Simulation summary

[DFT (PBEsol)] Y2Si3Ge3 (#12): volume of the conventional unit cell = 614.2 Å³, number of formula units Z = 4
[r2SCAN meta-GGA] pyrophanite (manganese titanate): cell volume V (hexagonal axes) = 323.4 Å³, number of formula units Z = 6
[DFT (PBEsol)] Ag2In4BiSbSe4 (C222): conventional cell volume (24 atoms) = 723.9 Å³
[r2SCAN meta-GGA] V5Si3 (P63/mcm): cell volume V (Z = 2) = 209.9 Å³